DFT results

With PET-OMAD-S (machine-learned potential), we obtain for BrSi2Y3 [No. 164] a conventional cell volume (6 atoms) of 149.0 Å³.